Computed values

HSE06 run on LiCu(SO4)F (lithium copper fluorosulfate) [C2/c, #15] finished: computed energy gap = 4.36 eV
HSEsol run on La2Zn2SbAsO2 [P2/m, #10] finished: computed energy gap = 1.16 eV